Calculated properties

Sc3Sn (Pm-3n) | r2SCAN (remark: the magnetic order is undecided) | total magnetic moment 0.91 μB/formula unit
Sr2MgUO6 (P2_1/c) | r2SCAN | total magnetic moment 0.00 μB/formula unit
ZrNbIr2Sn2 (R3m) | r2SCAN | total magnetic moment 0.00 μB/formula unit
KCrS2 (P-3m1) | HSE06+SOC (remark: another spin order may be lower) | total magnetic moment 3.00 μB/formula unit